DFT results

Calculations on Ni4Co (I4/mmm, #139) with LDA yield a unit cell volume (10 atoms) of 100.2 Å³ and a volume per atom of 10.02 Å³.
Calculations on CuBa2TeO6 (I4/mmm, #139) with r²SCAN yield a cell volume (20 atoms) of 272.1 Å³.
With GGA-PBEsol, we obtain for Ta7Ga (Pm-3) a cell volume V (8 atoms) of 139.4 Å³.
Calculations on In3Co2La7 (Cmmm, #65) with r2SCAN+rVV10 yield a conventional cell volume (24 atoms) of 704.4 Å³.
Calculations on Mg2SnSiN4 (I-4) with LDA yield a volume of the unit cell of 191.7 Å³ and a number of formula units Z of 2.
Calculations on Sc6TeSe (Amm2, #38) with HSE yield a unit cell volume of 359.5 Å³, a number of formula units Z of 2 and a volume per atom of 22.47 Å³.
With r2SCAN+rVV10, we obtain for scandium orthoaluminate (R3c, #161) a unit cell volume (hexagonal axes, 30 atoms) of 290.6 Å³.
Calculations on dirubidium peroxide (Immm, #71) with r2SCAN+rVV10 yield a volume of the conventional unit cell of 173.0 Å³ and a number of atoms in the cell of 8.